First-principles data

| formula | space group | system | functional | remark | result |
|---|---|---|---|---|---|
| Ag2GaBSe4 | I-4, tetragonal | Ga antisite on the Ag site (Ga_{Ag}), site 2a at 0 0 0 | r²SCAN with HSE06 band edges | further charges may be stable | transition level above valence band (+2/+1) 1.04 eV; transition level below conduction band (+2/+1) 0.89 eV; transition level above valence band (+1/0) 1.14 eV; transition level below conduction band (+1/0) 0.80 eV |
| ZrPdSi | Pnma, orthorhombic | - | r²SCAN | metallic, and in good metals electrons carry most of the heat | bulk over shear modulus 1.76; longitudinal sound speed 6.30 km/s; transverse sound speed 3.59 km/s; mean sound speed 3.99 km/s; Debye temperature 467 K; minimum lattice thermal conductivity 1.2 W/(m K) |
| CaMg2P2 | P-3m1 | - | r²SCAN | - | electronic permittivity 7.00; ionic permittivity 6.42; refractive index 2.65; birefringence 0.054; reflectance below the gap 0.204; electronic polarisability 17.1 Å³ per formula unit |
| K2Ca6Si4O15 | P2/c, monoclinic | Si vacancy (V_{Si}), site 4g at 0.22 0.21 0.24, in the growth that favours it most | r²SCAN with HSE06 band edges | - | formation energy with Fermi level at valence band top (charge +1) 1.91 eV; formation energy with Fermi level at valence band top (charge 0) 3.69 eV; formation energy with Fermi level at valence band top (charge -1) 6.55 eV; formation energy with Fermi level at valence band top (charge -2) 9.42 eV; formation energy with Fermi level at valence band top (charge -3) 12.57 eV; formation energy with Fermi level at valence band top (charge -4) 16.30 eV |
| PdCuAg | Cmcm, orthorhombic | - | r²SCAN | - | field gradient Vzz (Pd) -2.80 ×10²¹ V/m²; field gradient's asymmetry (Pd) 0.03; quadrupole coupling size (Pd) 44.6 MHz; highest NQR line (Pd) 13.4 MHz; field gradient Vzz (Cu) 1.53 ×10²¹ V/m²; field gradient's asymmetry (Cu) 0.08 |
| Au5In | P2/m | neutral In-on-Au antisite (site 2 of 3), 36-atom cell | LDA | - | density of states within about 0.4 eV of the Fermi level 0.293 states/eV per atom |
| ZnPd2AuO6 | Cmmm, orthorhombic | - | r²SCAN | - | log moment slope with log volume 0.19; hydrostatic bulk modulus 193 GPa |
| Y4SnBiSe2 | P2/m, monoclinic | - | r²SCAN+rVV10 | - | field gradient Vzz (Sn) -0.76 ×10²¹ V/m²; field gradient's asymmetry (Sn) 0.88; field gradient Vzz (Bi) 5.44 ×10²¹ V/m²; field gradient's asymmetry (Bi) 0.12; quadrupole coupling size (Bi) 55.5 MHz; highest NQR line (Bi) 9.25 MHz |
| CdNi2O4 | I41/amd, tetragonal | (001) slab | r²SCAN | may be polar | surface energy 1.05 J/m² |
| V2Mo7 | P-3m1, trigonal | neutral vanadium vacancy (Vac_{V}), 36-atom cell, Mo-rich | PET-OMat-S (machine-learned potential) | - | formation energy 3.18 eV |
| Na2Mg2FeH8 | Pbam | (100) surface, ending in 2 H over H, from the bulk band edges | r²SCAN | - | surface ionization energy 4.34 eV |
| zincblende GaAs | - | B-Mg pair (B_{Ga}–Mg_{Ga}) | r²SCAN | - | binding energy (positive if they attract) (B_Ga(0) + Mg_Ga(-1) → B_Ga–Mg_Ga(-1)) 0.06 eV |